Computed values

r2SCAN run on κ-alumina (remark: signs depend on the cell's orientation) finished: linear EO (Pockels) coefficient r33 = 0.33 pm/V, linear EO (Pockels) coefficient r23 = 0.19 pm/V, linear EO (Pockels) coefficient r13 = -0.12 pm/V, linear EO (Pockels) coefficient r51 = 0.01 pm/V, linear EO (Pockels) coefficient r42 = 0.00 pm/V
r2SCAN run on Al2LiN6TaW2 (No. 36) finished: shear modulus = 101 GPa, Young's modulus = 268 GPa
r2SCAN run on CdCu4Sc (No. 216) finished: lowest zone-center optical phonon frequency (negative if imaginary) = 115.0 1/cm
r2SCAN run on La2NiSn3 (No. 8) finished: maximum ρλ over the transport axes = 64.9 ×10⁻¹⁶ Ω m²
r2SCAN+U run on C2CaCrO6 (No. 2) (remark: without LO-TO splitting) finished: highest optical phonon frequency at Γ = 1507 1/cm
r2SCAN+U run on BaF7TiZn (No. 14) finished: net spin moment = 0.10 μB/atom
r2SCAN run on Li3SbSe4 (No. 121) (remark: without LO-TO splitting) finished: highest optical phonon frequency at Γ = 355 1/cm
r2SCAN+rVV10 run on Cl6HgRb2Zr (No. 148) finished: electron effective mass for density of states calculations = 2.6 m_0, effective DOS N_c (T = 300 K) = 1.1e+20 cm^-3, energy offset of the second conduction band from the first = 0.14 eV, hole eff. mass = 1.9 m_0, hole DOS effective mass = 4.1 m_0, effective DOS N_v (T = 300 K) = 2.1e+20 cm^-3
r2SCAN + SOC run on Cs2LiNbS4 (P-1), holes finished: maximum PF/τ at 300 K = 17 ×10¹⁰ W/(m K² s), maximum PF/τ at 600 K = 24 ×10¹⁰ W/(m K² s)
r2SCAN run on Sm2Ta2O7Cl2 (C2/m), at 600 K finished: median heat-carrier speed in the most thermally conductive direction = 2.4 km s⁻¹, median lifetime of phonons carrying heat along the best-conducting direction = 2.5 ps
r2SCAN run on GdCu2O4 (C2/c) finished: net spin moment = 0.00 μB/atom
r2SCAN+U run on CaMgVF6 (P-31c) finished: magnetic moment on the vanadium atom = 2.28 μ_B
r2SCAN run on Al3CoNi2 (No. 123) finished: maximum ρλ over the transport axes = 14.2 ×10⁻¹⁶ Ω m², current spin polarisation P = 36 %
r2SCAN+rVV10 run on amorphous C50Si50 at 2.539 g/cm³ (remark: a learned potential made the glass; the glass is under strong stress) finished: harmonic phonon specific heat at 500 K = 1.02 J/(g K), harmonic phonon specific heat at 600 K = 1.08 J/(g K)
PBEsol run on Al4As3GaP2 (No. 119) finished: formation energy per atom = -0.45 eV/atom
r2SCAN+rVV10 run on C10H10N4O4S2 (No. 14) finished: d_NN(H–N) = 1.02 Å, d_NN(C–H) = 1.08 Å, d_NN(C–O) = 1.26 Å, d_NN(C–N) = 1.32 Å, shortest C–C distance = 1.33 Å, d_NN(C–S) = 1.73 Å